According to DFT-r2SCAN, TiNbAl (space group P63/mmc) has a (ρλ)_max (worst transport axis) of 26.5 ×10⁻¹⁶ Ω m². At the DFT-r2SCAN level, Al15HfTb4 (space group R-3m) shows a (ρλ)_max (worst transport axis) of 30.5 ×10⁻¹⁶ Ω m². At the DFT-r2SCAN level, CuNiSc6 (space group I4/mmm) shows a (ρλ)_max (worst transport axis) of 88.3 ×10⁻¹⁶ Ω m². According to DFT-r2SCAN, AlGaCa6 (space group I4/mmm) has a (ρλ)_max (worst transport axis) of 19.9 ×10⁻¹⁶ Ω m². According to DFT-r2SCAN, Ga2Ru2BaC (space group P4/mmm) has a (ρλ)_max (worst transport axis) of 26.2 ×10⁻¹⁶ Ω m². According to DFT-r2SCAN, Ti3Mn3Ge2Si (space group P-62m) has a (ρλ)_max (worst transport axis) of 58.6 ×10⁻¹⁶ Ω m² and a spin polarisation of the current of 44 %. According to DFT-r2SCAN, Ni2CoSc3 (space group P4/mmm) has a (ρλ)_max (worst transport axis) of 14.0 ×10⁻¹⁶ Ω m² and a spin polarisation of the current of 38 %. According to r²SCAN+rVV10, Ca2Sb (space group P4/nmm) has a (ρλ)_max (worst transport axis) of 142 ×10⁻¹⁶ Ω m² and a spin polarisation of the current of 89 %. At the DFT-r2SCAN level, GaNi6Hf2 (space group P-3m1) shows a (ρλ)_max (worst transport axis) of 19.0 ×10⁻¹⁶ Ω m². At the DFT-r2SCAN level, PdSiP (space group C2/m) shows a (ρλ)_max (worst transport axis) of 136 ×10⁻¹⁶ Ω m². According to DFT-r2SCAN, Ni3Ho2Si5 (space group Ibam) has a (ρλ)_max (worst transport axis) of 36.3 ×10⁻¹⁶ Ω m². According to DFT-r2SCAN, TiZr2 (space group Cmcm) has a (ρλ)_max (worst transport axis) of 30.1 ×10⁻¹⁶ Ω m². At the DFT-r2SCAN level, AuPt (space group Cmmm) shows a (ρλ)_max (worst transport axis) of 9.08 ×10⁻¹⁶ Ω m². At the DFT-r2SCAN level, Al2Au4CuSr (space group R-3m) shows a (ρλ)_max (worst transport axis) of 36.2 ×10⁻¹⁶ Ω m². At the DFT-r2SCAN level, Ga2CuTi (space group P4/mmm) shows a (ρλ)_max (worst transport axis) of 15.6 ×10⁻¹⁶ Ω m². According to DFT-r2SCAN, La6CoRh2Au (space group R3) has a (ρλ)_max (worst transport axis) of 34.5 ×10⁻¹⁶ Ω m². At the DFT-r2SCAN level, Rh3Ca2P2 (space group C2/m) shows a (ρλ)_max (worst transport axis) of 45.8 ×10⁻¹⁶ Ω m². According to DFT-r2SCAN, Au5MgCa (space group I-4m2) has a (ρλ)_max (worst transport axis) of 15.5 ×10⁻¹⁶ Ω m². At the DFT-r2SCAN level, In2Au3Sb (space group Cmcm) shows a (ρλ)_max (worst transport axis) of 18.4 ×10⁻¹⁶ Ω m². According to DFT-r2SCAN, La3CaSi8 (space group P-4m2) has a (ρλ)_max (worst transport axis) of 28.1 ×10⁻¹⁶ Ω m². At the DFT-r2SCAN level, CuPdCa2Sb2 (space group P-6m2) shows a (ρλ)_max (worst transport axis) of 235 ×10⁻¹⁶ Ω m². At the DFT-r2SCAN level, Mg4PdAg3 (space group P4/mmm) shows a (ρλ)_max (worst transport axis) of 12.3 ×10⁻¹⁶ Ω m². At the DFT-r2SCAN level, Sn2Pt2AcLi (space group P-3m1) shows a (ρλ)_max (worst transport axis) of 33.5 ×10⁻¹⁶ Ω m². At the DFT-r2SCAN level, Ti3CrAl2 (space group Cmmm) shows a (ρλ)_max (worst transport axis) of 58.1 ×10⁻¹⁶ Ω m². At the DFT-r2SCAN level, AuRh4Sr2Sb3 (space group P-4m2) shows a (ρλ)_max (worst transport axis) of 33.4 ×10⁻¹⁶ Ω m². At the DFT-r2SCAN level, CoTiB (space group Pnma) shows a (ρλ)_max (worst transport axis) of 17.6 ×10⁻¹⁶ Ω m². At the DFT-r2SCAN level, CuZn15 (space group P-6m2) shows a (ρλ)_max (worst transport axis) of 14.1 ×10⁻¹⁶ Ω m². At the DFT-r2SCAN level, Ni3Sr2P3 (space group Immm) shows a (ρλ)_max (worst transport axis) of 48.2 ×10⁻¹⁶ Ω m². According to DFT-r2SCAN, SrC8 (space group Fddd) has a (ρλ)_max (worst transport axis) of 90.7 ×10⁻¹⁶ Ω m². According to DFT-r2SCAN, Dy5Si3B (space group P63/mcm) has a (ρλ)_max (worst transport axis) of 47.2 ×10⁻¹⁶ Ω m². At the DFT-r2SCAN level, RbAu3Tl4 (space group P4/mmm) shows a (ρλ)_max (worst transport axis) of 28.8 ×10⁻¹⁶ Ω m². At the r²SCAN+rVV10 level, Y5LaTe6 (space group C2/m) shows a (ρλ)_max (worst transport axis) of 16.9 ×10⁻¹⁶ Ω m².